Computed values

We ran DFT-r2SCAN on Ge$_{4}$SnSiN$_{8}$ [R3m] ((0001) in-plane biaxial strain of -0.5%) and found that its hole conductivity effective mass (directional harmonic mean) is 0.720 m_0, its strain energy is 0.980 meV atom⁻¹ and its mean in-plane stress (negative in compression) is -3.106 GPa.